{"formula": "ScZrCu2 intermetallic", "sg": "P4/mmm, tetragonal", "xc": "DFT-r2SCAN", "spectral position of the reflectivity minimum [nm]": 440, "R_min at the reflectivity dip [%]": 34}
{"formula": "cesium potassium silver bromide (Cs2KAg2Br7)", "sg": "I4/mmm, tetragonal", "xc": "r2SCAN+rVV10", "spectral position of the reflectivity minimum [nm]": 460, "R_min at the reflectivity dip [%]": 2}
{"formula": "Gd2Zn17", "sg": "R-3m", "xc": "DFT-r2SCAN", "spectral position of the reflectivity minimum [nm]": 630, "R_min at the reflectivity dip [%]": 59}
{"formula": "Nb4SnGeB2", "sg": "P-6m2, hexagonal", "xc": "DFT-r2SCAN", "spectral position of the reflectivity minimum [nm]": 610, "R_min at the reflectivity dip [%]": 44}
{"formula": "TaCo3 intermetallic", "sg": "I4/mmm, tetragonal", "xc": "DFT-r2SCAN", "spectral position of the reflectivity minimum [nm]": 740, "R_min at the reflectivity dip [%]": 56}
{"formula": "scandium ruthenium boride (ScRuB4)", "sg": "Pbam, orthorhombic", "xc": "DFT-r2SCAN", "spectral position of the reflectivity minimum [nm]": 620, "R_min at the reflectivity dip [%]": 43}
{"formula": "YPdP", "sg": "P63/mmc", "xc": "DFT-r2SCAN", "spectral position of the reflectivity minimum [nm]": 410, "R_min at the reflectivity dip [%]": 36}
{"formula": "yttrium silicide (Y4Si3)", "sg": "I-43d, cubic", "xc": "DFT-r2SCAN", "spectral position of the reflectivity minimum [nm]": 430, "R_min at the reflectivity dip [%]": 35}